According to r2SCAN+rVV10, α-W(100)/PbSe(100) (remark: this method failed a lab check: work of separation) has a work of separation per unit area of 2.64 J m⁻². According to r2SCAN+rVV10, the Pt(111)/SrMoO4(112) (scheelite structure) interface (remark: this method failed a lab check: a work of adhesion's change between two substrates) has an interface separation energy of 0.70 J m⁻², a work of adhesion W_ad (at most 2γ_metal) of 0.70 J m⁻² and a Young contact angle θ_Y of 132 °. At the r2SCAN+rVV10 level, NiSi2(110)/Mo2GaC(0001) shows a work of separation per unit area of 4.34 J m⁻², a shortest interfacial contact distance of 2.48 Å and a junction contact potential of -0.07 eV. According to r2SCAN+rVV10, I41/amd WB(112) on Pm-3m YMg(100) has a work of separation per unit area of 3.16 J m⁻², a shortest interfacial contact distance of 2.44 Å and a junction contact potential of 1.83 eV. At the r2SCAN+rVV10 level, Au(111)/GaP(110), coincidence cell 3 (remark: this method failed a lab check: work of separation) shows a work of separation per unit area of 1.35 J m⁻². At the r2SCAN+rVV10 level, NiAl(110)/NiO(100) (remark: this method failed a lab check: work of separation) shows a work of separation per unit area of 1.98 J m⁻². At the r2SCAN+rVV10 level, P4/mmm PdHg(101) on P21/c As2Se3(010) (remark: this method failed a lab check: work of separation) shows a work of separation per unit area of 0.65 J m⁻². According to r2SCAN+rVV10, hexagonal MoS2(0001)/CaPtO3(010) has a work of separation per unit area of 0.71 J m⁻², a shortest interfacial contact distance of 2.82 Å and an interface dipole Δ of 2.81 eV. At the r2SCAN+rVV10 level, tetragonal HfO2(001)/FeAs2(010) shows a work of separation per unit area of 0.832 J m⁻², a shortest interfacial contact distance of 1.85 Å and an interface dipole Δ of -0.565 eV. According to r2SCAN+rVV10, CuGaSe2(110)/SiGe(110) has a work of separation per unit interface area of 1.83 J m⁻² and a shortest interfacial contact distance of 2.31 Å. At the r2SCAN+rVV10 level, ScSi(010)/MoB2(10-14), coincidence cell 2 shows a work of separation per unit area of 2.52 J m⁻², a shortest interfacial contact distance of 2.28 Å and a junction contact potential of -2.05 eV. At the r2SCAN+rVV10 level, MgGeAs2(101)/Te2O5(001) shows a work of separation per unit area of 1.36 J m⁻², a shortest interfacial contact distance of 1.94 Å and an interface dipole Δ of -1.46 eV. According to r2SCAN+rVV10, Zr5Si3(10-10)/ZrW2(110) has a work of separation per unit area of 5.84 J m⁻², a shortest interfacial contact distance of 2.49 Å and a junction contact potential of 0.34 eV. According to r2SCAN+rVV10, Ta4AlC3(0001)/Au(110), coincidence cell 4 has a work of separation per unit area of 3.91 J m⁻², a shortest interfacial contact distance of 2.72 Å and a junction contact potential of -0.167 eV. At the r2SCAN+rVV10 level, BaNiO3(10-10)/Ta2O5(100) shows a work of separation per unit area of 0.96 J m⁻², a shortest interfacial contact distance of 2.23 Å and an interface dipole Δ of -2.92 eV. At the r2SCAN+rVV10 level, Ti3O(0001)/K(110) shows a work of separation per unit area of 1.00 J m⁻², a shortest interfacial contact distance of 3.36 Å and a junction contact potential of 2.11 eV.